We ran PBEsol on V3Ir [Pm-3n, cubic] (at the lattice parameters of Ti3Ir) and found that its DOS within ~0.2 eV of EF is 0.802 states/eV per atom. We ran r2SCAN+rVV10+SOC on Ag2InAu [P4/mmm, tetragonal] and found that its DOS within ~0.2 eV of EF is 0.270 states/eV per atom and its Fermi velocity averaged over the Fermi surface is 12.42 10⁵ m/s. We ran PBE on RuNiAl2 [P4/mmm, tetragonal] and found that its DOS within ~0.2 eV of EF is 0.344 states/eV per atom and its Fermi velocity averaged over the Fermi surface is 5.354 10⁵ m/s. When HfCoGe2Si2 [R3m, rhombohedral] (-3% (11-20) biaxial strain) is calculated with AM05, the DOS within ~0.2 eV of EF is 0.260 states/eV per atom, the E_strained − E_unstrained is 23.18 meV/atom and the mean biaxial stress (tension positive) is -8.014 GPa. When hexagonal close-packed silver (starting from hexagonal close packing) is calculated with PBE, the DOS within ~0.2 eV of EF is 0.287 states/eV per atom. We ran LDA on TiCu2In [Fm-3m, cubic] (at the lattice parameters of TiCu2Al) and found that its DOS within ~0.2 eV of EF is 0.414 states/eV per atom, its Fermi velocity averaged over the Fermi surface is 4.997 10⁵ m/s, its Voigt–Reuss–Hill shear modulus is 76.85 GPa, its Hill-averaged Young's modulus is 207.6 GPa, its c11 is 274.9 GPa and its c12 is 209.8 GPa. We ran LDA on BaAu2 [P6/mmm] (+0.5% biaxial strain in the (10-10) plane) and found that its DOS within ~0.2 eV of EF is 0.336 states/eV per atom and its Fermi velocity averaged over the Fermi surface is 6.078 10⁵ m/s. When Ti2NbMoN4 [Cmmm, orthorhombic] is calculated with r2SCAN, the DOS within ~0.2 eV of EF is 0.468 states/eV per atom. We ran PBE on Ga3AlN2As2 [P3m1] and found that its DOS within ~0.2 eV of EF is 0.131 states/eV per atom. When CaCuSe2 [P4/mmm, tetragonal] is calculated with PBEsol (remark: doubtful), the DOS within ~0.2 eV of EF is 0.302 states/eV per atom. When Nb3ZrN4 [P-6m2] is calculated with r2SCAN, the DOS within ~0.2 eV of EF is 0.220 states/eV per atom, the Voigt–Reuss–Hill shear modulus is 193.2 GPa, the Hill-averaged Young's modulus is 480.4 GPa, the c11 is 584.0 GPa, the c12 is 194.7 GPa and the c13 is 150.8 GPa. We ran PBE on TaW2Nb [F-43m] and found that its DOS within ~0.2 eV of EF is 0.659 states/eV per atom and its Fermi velocity averaged over the Fermi surface is 7.146 10⁵ m/s.